Computed values

formula & symmetry & case & theory & lowest optical phonon at the zone centre (negative if imaginary) [cm⁻¹] & mean lattice thermal conductivity at 300 K [W/(m K)] & mean lattice thermal conductivity at 300 K with a single isotope of each element [W/(m K)] \\
\hline
AlB3N4 & P-43m & external pressure of 16 GPa & PBEsol & 456.6 & 210.3 & 223.2 \\